We ran r2SCAN on a S–N defect pair (S(Si)–N(i)) in silicon (Si) and found that its association energy (positive if bound) for (S(Si)-N(i))^{+1} from S(Si)^{+1} + N(i)^{0} is 1.69 eV and its association energy (positive if bound) for (S(Si)-N(i))^{0} from S(Si)^{+1} + N(i)^{-1} is 1.52 eV.

When Hf on Zr's site next to Sc on Zr's site in monoclinic ZrO2 in P21/c is calculated with HSE06, the association energy (positive if bound) for (Hf(Zr)-Sc(Zr))^{0} from Hf(Zr)^{0} + Sc(Zr)^{0} is 0.00 eV and the association energy (positive if bound) for (Hf(Zr)-Sc(Zr))^{-1} from Hf(Zr)^{0} + Sc(Zr)^{-1} is 0.01 eV.

We ran HSE06 on a C–Mn defect pair (C(Ga)–Mn(Ga)) in gallium(III) nitride (GaN) and found that its association energy (positive if bound) for (C(Ga)-Mn(Ga))^{+3} from C(Ga)^{+1} + Mn(Ga)^{+2} is 0.25 eV, its association energy (positive if bound) for (C(Ga)-Mn(Ga))^{+2} from C(Ga)^{+1} + Mn(Ga)^{+1} is 0.22 eV, its association energy (positive if bound) for (C(Ga)-Mn(Ga))^{+1} from C(Ga)^{+1} + Mn(Ga)^{0} is 0.38 eV and its association energy (positive if bound) for (C(Ga)-Mn(Ga))^{0} from C(Ga)^{+1} + Mn(Ga)^{-1} is 0.81 eV.

When Ag on Zn's site next to Si on Zn's site in wurtzite ZnO in P63mc is calculated with PBE0, the association energy (positive if bound) for (Ag(Zn)-Si(Zn))^{+2} from Ag(Zn)^{0} + Si(Zn)^{+2} is 0.39 eV and the association energy (positive if bound) for (Ag(Zn)-Si(Zn))^{+1} from Ag(Zn)^{-1} + Si(Zn)^{+2} is 1.15 eV.